First-principles data

B2BiO6Sr (C2/c)
functional: r2SCAN
wavelength of the dip in R(λ): 690 nm
dip reflectivity R_dip: 7 %

ZrRhZn (Cmcm)
functional: r2SCAN
wavelength of the dip in R(λ): 500 nm
dip reflectivity R_dip: 42 %

Ni3Zn2Ga2 (R-3m)
functional: r2SCAN
wavelength of the dip in R(λ): 440 nm
dip reflectivity R_dip: 36 %

AgCu2Se2 (P-3m1)
functional: r2SCAN+rVV10
wavelength of the dip in R(λ): 640 nm
dip reflectivity R_dip: 11 %